First-principles data

r2SCAN+rVV10 gives HfSn3O5 in Pca21, orthorhombic a mass density of 6.99 g/cm³ and a cohesion energy of 5.70 eV/atom.